First-principles data

## La12YSn2VO24 (R-3, #148)
DFT-r2SCAN results
ρ: 5.85 g/cm³
atomisation energy per atom: 6.58 eV/atom

## LaPtCu2 (R3m, #160)
DFT-r2SCAN results
interband imaginary permittivity ε″ at 3 eV: 10
interband imaginary permittivity ε″ at 5 eV: 5.7

## TaMo3S8 (Imm2)
vdW-DF2 results
average DOS within approximately ±0.4 eV of the Fermi level: 0.286 states/eV per atom

## Pa2AsN2 (P-3m1, #164)
DFT-r2SCAN results
net magnetic moment μ: 0.19 μB/atom